First-principles data

Lu3ScO6 (space group R-3), interstitial Sc, in the growth that favours it most; r2SCAN with HSE06 band edges; formation energy E_f of the defect with charge +3 for a Fermi level at the top of the valence band: -9.52 eV; formation energy E_f of the defect with charge +2 for a Fermi level at the top of the valence band: -5.61 eV; formation energy E_f of the defect with charge 0 for a Fermi level at the top of the valence band: 4.13 eV; formation energy E_f of the defect with charge -1 for a Fermi level at the top of the valence band: 9.92 eV; formation energy E_f of the defect with charge -2 for a Fermi level at the top of the valence band: 16.35 eV
CsTl₂IrBr₈ (space group P2/m, monoclinic); HSE06; calculated energy gap: 0.00 eV
Ce₂WN₄ (space group I4/mmm, tetragonal); r²SCAN; calculated band gap with SOC: 0.00 eV
Hf₂ON₂ (space group P1, triclinic), terbium on the hafnium site, crystallographic site 1a located at 0.3, 0.04, 0.75; r2SCAN with HSE06 band edges (remark: further charges may be stable); number of unpaired electrons outside 4f shells in charge state 0: 1; number of unpaired electrons outside 4f shells in charge state -1: 0.00
RuSnSb₆ (space group C2/m, monoclinic), 119Sn nuclear gamma resonance (NGR) spectrum; r2SCAN+rVV10; chemical isomer shift of tin relative to SnO₂ or CaSnO₃: 2.11 mm/s; quadrupolar splitting for Sn: 0.32 mm/s; Vzz(Sn): -3.38 ×10²¹ V/m²; EFG asymmetry parameter η at the Sn site: 0.97
MgPdF₆ (space group R-3, rhombohedral); r²SCAN; shear modulus: 33 GPa; E: 77 GPa
SrCa₂LaS₄ (space group P2/m, monoclinic); r²SCAN; stiffness coefficient c44: 52.0 GPa; stiffness coefficient c55: 50.1 GPa; stiffness coefficient c66: 42.0 GPa; stiffness coefficient c15: -14.0 GPa; stiffness coefficient c25: 15.3 GPa; stiffness coefficient c35: 0.5 GPa
Hf₂GaAs₃ (space group P-4m2, tetragonal); r²SCAN; DOS at EF with SOC: 0.28 per eV per atom